Crystal, Symmetry, Case, Theory, Result
HgPbSe, P3m1, on the lattice of HgSnSe, PBEsol+D3(BJ), density of states within about 0.2 eV of the Fermi energy 0.217 states/eV per atom; average vF 7.624 10⁵ m/s
AgRb2F3, C2/c, -, r2SCAN meta-GGA, energy above hull (E_hull) 51 meV atom⁻¹; atomization energy per atom 3.43 eV per atom; theoretical density 4.29 g/cm³